formula; symmetry; functional; remark; result
Na3Sn4S8; C2/m; r²SCAN+rVV10; -; "unit cell volume 683.7 Å³; number of atoms in the cell 30"
MgCdZnHgTe4; Pmm2; r²SCAN; -; "unit cell volume 265.5 Å³; number of formula units Z 1; volume per atom 33.19 Å³"
ordered Cs0.5Rb0.5MgCl3; P-6m2; PET-OMAD-S (machine-learned potential); -; "unit cell volume 268.9 Å³; number of atoms in the cell 10; volume per atom 26.89 Å³"
La2H2TeS; P-3m1; r²SCAN; -; "unit cell volume 123.0 Å³; number of atoms in the cell 6"
Cd3(TeO3)2Cl2; C2/m; r²SCAN+rVV10; -; "unit cell volume (26 atoms) 480.0 Å³; volume per atom 18.46 Å³"
Hf3AlSi2; Cmcm; r²SCAN; -; "unit cell volume 421.9 Å³; number of formula units Z 4; volume per atom 17.58 Å³"
TiCuP; P4/nmm; r²SCAN; -; "unit cell volume (6 atoms) 78.54 Å³; volume per atom 13.09 Å³"
Li2NbOsN6; R-3; MACE-MPA-0 (machine-learned potential); -; "unit cell volume (hexagonal axes) 368.9 Å³; number of formula units Z 3"
SeO3; Cmcm; rev-vdW-DF2; -; unit cell volume (Z = 4) 310.8 Å³
Cs2LiVO4; Cmc21; r²SCAN; -; unit cell volume (32 atoms) 606.4 Å³
RbFeTe2; C2/c; r²SCAN; -; unit cell volume (Z = 4) 583.7 Å³
LiSr2CuO4; P4/mmm; SevenNet-l3i5 (machine-learned potential); -; "unit cell volume 107.9 Å³; number of formula units Z 1; volume per atom 13.48 Å³"
YAgS2; P-3m1; r²SCAN+rVV10; -; "unit cell volume 84.92 Å³; number of atoms in the cell 4"
BaLa2Zn2; Cmmm; GGA-PBEsol; -; "unit cell volume 304.8 Å³; number of atoms in the cell 10"
cubic perovskite AgNiF3; -; PBEsol+U; -; "unit cell volume 61.43 Å³; number of formula units Z 1"
Sm2YMn4Sn4; Immm; GGA-PBEsol; -; unit cell volume (Z = 2) 476.8 Å³
VCr; C2/c; r²SCAN; -; "unit cell volume (8 atoms) 97.45 Å³; volume per atom 12.18 Å³"
Ca9Y3Co4O24; P1; r²SCAN+U; -; "unit cell volume 498.0 Å³; number of formula units Z 1"
CsK3V4N8; P-4m2; HSE; -; "unit cell volume 275.6 Å³; number of formula units Z 1; volume per atom 17.23 Å³"
InBN2; Pmm2; rev-vdW-DF2; -; unit cell volume (16 atoms) 200.1 Å³
Y2Pt4CdIn; P4/mmm; r²SCAN; -; "unit cell volume (Z = 1) 153.9 Å³; volume per atom 19.24 Å³"
Nb2TaRu3; P4/mmm; GGA-PBEsol; -; "unit cell volume (Z = 1) 93.13 Å³; volume per atom 15.52 Å³"
Lu5In3; P63/mcm; r²SCAN+D3; -; unit cell volume (16 atoms) 422.1 Å³
Ge4WSnO8; P2/m; MACE-MPA-0 (machine-learned potential); doubtful: it relaxed to a cell whose proportions differ from the given one's by over 8%; "unit cell volume 217.3 Å³; number of formula units Z 1"